According to HSE03+SOC, LaTi2Zn (P4mm, No. 99) has a volume of the unit cell (4 atoms) of 83.57 Å³. At the r2SCAN+rVV10 level, Pb4O3I2 (C222) shows a volume of the unit cell (18 atoms) of 455.0 Å³.